* Al8Fe3Ru (space group Immm, no. 71): LDA unit cell volume (24 atoms) 300.3 Å³
* AgBiCu (space group P1, no. 1): r2SCAN+rVV10 cell volume V 1558 Å³, number of formula units Z 24, volume per atom 21.64 Å³
* Al3As3B5P5 (space group P3m1, no. 156): r²SCAN unit cell volume (Z = 1) 249.0 Å³
* Ga3O4 (space group P2/m): r²SCAN conventional cell volume 175.0 Å³, number of atoms in the cell 14
* PPt3Sr (space group I4mm, no. 107): MACE-MPA-0 (machine-learned potential) volume of the unit cell (Z = 2) 186.7 Å³
* HfO8TiZr2 (space group I-42m, no. 121): r²SCAN cell volume V 263.4 Å³, number of formula units Z 2, volume per atom 10.97 Å³
* GaRh4Sc5 (space group P4/mmm, no. 123): r²SCAN volume of the conventional unit cell (Z = 1) 169.7 Å³, volume per atom 16.97 Å³
* K3NaW2Tc2O12 (space group P63/mmc): r2SCAN+rVV10 volume of the conventional unit cell 495.2 Å³, number of atoms in the cell 40
* 2-MnP4: LDA cell volume V (Z = 2) 139.1 Å³
* BeS (space group P4_2/mnm, no. 136): PBEsol volume of the conventional unit cell 118.7 Å³, number of formula units Z 4
* Rb3(OH)3·2H2O (space group Imm2, no. 44): r2SCAN+rVV10 unit-cell volume 405.9 Å³, number of formula units Z 2, volume per atom 13.53 Å³
* GeN2Sr (space group I-42d, no. 122): HSE06 unit cell volume (16 atoms) 228.7 Å³
* B2NP (space group P-4m2, no. 115): PBEsol volume of the unit cell (8 atoms) 68.22 Å³
* O6ReW (space group P4/mmm, no. 123): MACE-MPA-0 (machine-learned potential) conventional cell volume (8 atoms) 112.0 Å³, volume per atom 14.00 Å³
* Sr4MgS5 (space group I4/mmm): WC unit cell volume (20 atoms) 506.6 Å³, volume per atom 25.33 Å³
* Cu2GeS2Te (space group Imm2, no. 44): r²SCAN conventional cell volume 250.3 Å³, number of atoms in the cell 12, volume per atom 20.86 Å³